{"compound": "trigonal AgLuP2S6", "space_group": "No. 163", "method": "MPB, on r2SCAN with the gap of HSE06", "shortest wavelength at which a waveguide's dispersion is anomalous [nm]": 653}
{"compound": "tetragonal Zr3GeO8", "space_group": "No. 121", "method": "MPB, on r2SCAN with the gap of HSE06", "shortest wavelength at which a waveguide's dispersion is anomalous [nm]": 523}
{"compound": "orthorhombic Ga6La4O15", "space_group": "No. 46", "method": "MPB, on r2SCAN with the gap of HSE06", "shortest wavelength at which a waveguide's dispersion is anomalous [nm]": 589}
{"compound": "ilmenite-type BiNaO3", "method": "MPB, on r2SCAN with the gap of HSE06", "shortest wavelength at which a waveguide's dispersion is anomalous [nm]": 840}